DFT results

With r2SCAN+rVV10, we obtain for C14H12O2S2 (space group P-1) an effective mass of electrons along the crystallographic c axis of 1.9 m0, an electron effective mass perpendicular to the ac plane of 12 m0 and an electron effective mass at 5° from the a axis of 28 m0.